At the r2SCAN meta-GGA level, MnPd2 (Pnma) shows a unit cell volume (12 atoms) of 178.8 Å³.

According to r2SCAN meta-GGA, CaTe (P63/mmc) has a cell volume V (Z = 4) of 261.4 Å³ and a volume per atom of 32.67 Å³.

According to SevenNet-0+D3(BJ) (machine-learned potential), zirconium(IV) silicate (Imm2) has a cell volume V of 578.7 Å³ and a number of atoms in the cell of 24.

At the LDA+U level, Nd3InN (Pm-3m) shows a conventional cell volume (5 atoms) of 117.5 Å³.